* Ga3As2Sb (Imm2, orthorhombic): PET-OMat-S (machine-learned potential) volume of the conventional unit cell 309.4 Å³, number of formula units Z 2
* PbTiS3 (P4mm, tetragonal): PET-OMAD-S (machine-learned potential) cell volume V 112.2 Å³, number of atoms in the cell 5
* Sr2MnO3 (Immm, orthorhombic): HSE06 unit-cell volume 177.5 Å³, number of formula units Z 2
* CsSc3Ta2W2O16 (P2/c, monoclinic): r2SCAN cell volume 620.6 Å³, number of formula units Z 2
* Hf2Si (I4/mcm, tetragonal): r2SCAN unit-cell volume (Z = 4) 222.4 Å³
* HfTa2Nb3N6 (P-6m2, hexagonal): r2SCAN unit-cell volume 129.3 Å³, number of formula units Z 1
* Ir2O2F3 (C2/c): r2SCAN cell volume V (Z = 4) 317.2 Å³, volume per atom 11.33 Å³
* MgCdSSe (P3m1): PBEsol unit cell volume 101.4 Å³, number of atoms in the cell 4, volume per atom 25.35 Å³